First-principles data

formula	space group	theory	result
BaSrRhGe	R3m	r2SCAN+rVV10	shortest Rh–Ge bond length 2.50 angstrom; shortest Sr–Ge bond length 3.21 angstrom; shortest Ba–Rh bond length 3.30 angstrom
C$_6$H$_6$BNO$_4$	P2$_1$/c, monoclinic	r2SCAN+rVV10	shortest H–O bond length 0.97 angstrom; shortest C–H bond length 1.08 angstrom; shortest O–N bond length 1.22 angstrom; shortest B–O bond length 1.35 angstrom; closest C–C contact distance 1.39 angstrom
K$_2$CdSb$_2$	C2/m, monoclinic	r2SCAN+rVV10	shortest Cd–Sb bond length 2.83 angstrom; closest Sb–Sb contact distance 2.88 angstrom; shortest K–Sb bond length 3.51 angstrom
ordered Ba$_{0.75}$Sr$_{0.25}$Mg$_2$	R3m, rhombohedral	r²SCAN	closest Mg–Mg contact distance 3.26 angstrom; shortest Ba–Mg bond length 3.82 angstrom; shortest Sr–Mg bond length 3.83 angstrom
MoRhSi	Pnma, orthorhombic	r²SCAN	shortest Rh–Si bond length 2.35 angstrom; shortest Mo–Si bond length 2.55 angstrom
La$_4$MnSe$_7$	Cm, monoclinic	r2SCAN+rVV10	shortest Mn–Se bond length 2.67 angstrom; shortest La–Se bond length 2.92 angstrom
LaCuH4	P21/m	r²SCAN	shortest Cu–H bond length 1.69 angstrom; shortest La–H bond length 2.44 angstrom
MnNi2Ge3	Cmmm	r²SCAN	shortest Ni–Ge bond length 2.43 angstrom; shortest Mn–Ge bond length 2.49 angstrom
SrPdGe$_2$	R$\bar{3}$m, rhombohedral	r²SCAN	shortest Pd–Ge bond length 2.57 angstrom; shortest Sr–Ge bond length 3.19 angstrom
Li2TlBi	Fm-3m	r²SCAN	shortest Li–Bi bond length 3.10 angstrom; shortest Li–Tl bond length 3.10 angstrom
V$_4$C$_2$PS	P$\bar{6}$m2, hexagonal	r²SCAN	shortest V–C bond length 2.05 angstrom; shortest V–P bond length 2.42 angstrom; shortest V–S bond length 2.44 angstrom
Zr$_2$Co$_3$Pt$_3$	Pmmm, orthorhombic	r²SCAN	shortest Zr–Co bond length 2.69 angstrom; shortest Co–Pt bond length 2.71 angstrom
Sb5O6(PO4)	P212121	r²SCAN	shortest P–O bond length 1.53 angstrom; shortest Sb–O bond length 1.94 angstrom
La$_2$MgTcO$_6$	C2/m, monoclinic	r²SCAN	shortest Tc–O bond length 2.01 angstrom; shortest Mg–O bond length 2.04 angstrom; shortest La–O bond length 2.37 angstrom
C$_6$H$_{14}$ClNO$_3$Zn	P$\bar{1}$, triclinic	r2SCAN+rVV10	shortest H–O bond length 1.02 angstrom; shortest H–C bond length 1.09 angstrom; shortest C–O bond length 1.42 angstrom; shortest N–C bond length 1.47 angstrom; shortest Zn–O bond length 2.00 angstrom; shortest Zn–Cl bond length 2.25 angstrom
Sr2CoRuSi2	P-4m2	r2SCAN+rVV10	shortest Co–Si bond length 2.31 angstrom; shortest Ru–Si bond length 2.31 angstrom; shortest Sr–Si bond length 3.23 angstrom
L10 NiCu	-	r²SCAN	closest Cu–Cu contact distance 2.48 angstrom; closest Ni–Ni contact distance 2.48 angstrom
Hf$_3$Zr$_2$In	Cmmm, orthorhombic	r²SCAN	shortest Hf–In bond length 3.13 angstrom; shortest Hf–Zr bond length 3.13 angstrom
V2CrGa2	C2/m	r²SCAN	closest V–V contact distance 2.50 angstrom; shortest Cr–Ga bond length 2.53 angstrom; shortest V–Cr bond length 2.57 angstrom
GdTeAt	Pmmn, orthorhombic	r2SCAN+rVV10	shortest Gd–Te bond length 3.08 angstrom; shortest Gd–At bond length 3.15 angstrom
C6H4BrClO	P21/c	r2SCAN+rVV10	shortest H–O bond length 0.99 angstrom; shortest C–H bond length 1.08 angstrom; shortest C–O bond length 1.37 angstrom; closest C–C contact distance 1.38 angstrom; shortest C–Cl bond length 1.73 angstrom; shortest C–Br bond length 1.89 angstrom
Y$_5$Co$_2$O$_{12}$	P1, triclinic	r2SCAN+U	shortest Co–O bond length 1.80 angstrom; shortest Y–O bond length 2.26 angstrom
LaNiPdP$_2$	P4/nmm, tetragonal	r²SCAN	shortest Ni–P bond length 2.32 angstrom; shortest Pd–P bond length 2.52 angstrom; shortest La–P bond length 3.07 angstrom
PbZn$_2$(BO$_3$)$_2$	Pccn, orthorhombic	r²SCAN	shortest B–O bond length 1.37 angstrom; shortest Zn–O bond length 1.94 angstrom; shortest Pb–O bond length 2.29 angstrom